Computed values

At the r²SCAN+U level, SrNiTeO6 in P63 shows a net magnetic moment of 0.00 μB per formula unit.
According to TM, Fe2CuAl3 in P4/mmm has a net moment of 0.15 μB/formula unit.
At the r²SCAN level, Mg2ZrZn in Pmma shows a net moment per formula unit of 0.00 μB.
At the r²SCAN level, VIrSb in F-43m shows a magnetic moment of 0.00 μB per formula unit.
According to r²SCAN, YMnZn in P-62m has a magnetic moment per formula unit of 1.4 μB.
At the r²SCAN+U+rVV10 level, Cs2NaCoCl6 in Immm shows a total magnetic moment of 0.00 μB per formula unit.
According to r²SCAN, CuCoF5 in Pnma has a magnetic moment of 0.00 μB per formula unit.
At the r²SCAN level, PdSn2 in Pa-3 shows a magnetic moment per formula unit of 0.00 μB.
According to r²SCAN+U, SrV3O7 in Pmmn has a magnetic moment of 0.00 μB per formula unit.
According to r²SCAN, Fe2Ge3 in R-3c has a magnetic moment per formula unit of 0.00 μB.
According to r²SCANh, Ba2AcBiO6 in Fm-3m has a net magnetic moment of 0.00 μB/formula unit.
According to r²SCAN, Pd2In3 in P-3m1 has a magnetic moment per formula unit of 0.00 μB.
At the r²SCAN+rVV10 level, RbPb2BiSe4 in R3m shows a net magnetisation per formula unit of 0.00 μ_B.
According to PBEsol+SOC, UCoAl in P-62m has a magnetic moment of 0.88 μB/formula unit.
At the r²SCAN level, Th2Ni7 in R-3m shows a net magnetisation per formula unit of 0.68 μ_B.
At the r²SCAN level, BaAl2HfO6 in C2/c shows a total magnetic moment of 0.00 μB per formula unit.